Simulation summary

Crystal  Space group  System  Method  Migration energy barrier [eV]
Ca2Bi2O7 (calcium bismuth oxide)  Imma, No. 74  migration of the calcium vacancy, ion charge: 2, path: the easiest  r²SCAN on a learned potential's paths  1.41